Simulation summary

Within DFT-r2SCAN, CaLi2Se4Sn (I-42m) is found to have a total (electronic + ionic) dielectric constant of 13.7.

Within DFT-PBEsol, BeLiSb (P4/nmm) (remark: doubtful) is found to have a total (electronic + ionic) dielectric constant of 17.4.